Simulation summary

compound & space group & method & result \\
\hline
CaHOF & Pmn2$_1$ & r2SCAN & unit cell volume 97.09 Å³; number of atoms in the cell 8 \\
kesterite-type ZnCu2GeS4 & - & PBEsol & unit cell volume 290.8 Å³; number of formula units Z 2 \\
Ba$_4$Fe$_2$WMoO$_{12}$ & C2 & r2SCAN+U & unit cell volume 542.0 Å³; number of atoms in the cell 40 \\
KNaAl2Te4 & I422 & PET-OMAD-S+D3(BJ) (machine-learned potential) & unit cell volume 437.9 Å³; number of formula units Z 2 \\
SnGeSi14 & R3 & GFN1-xTB (tight binding) & unit cell volume (hexagonal axes) 985.5 Å³; number of atoms in the cell 48 \\
MgFe2RuO6 & R3 & r2SCAN & unit cell volume (hexagonal axes) 306.0 Å³; number of atoms in the cell 30 \\
ordered Zr$_{0.5}$Ti$_{0.5}$O$_2$ & Pmma & r2SCAN+rVV10 & unit cell volume 153.4 Å³; number of atoms in the cell 12 \\
Hf$_2$ZrNbO$_8$ & P$\bar{4}$m2 & MACE-MPA-0 (machine-learned potential) & unit cell volume (Z = 1) 135.5 Å³ \\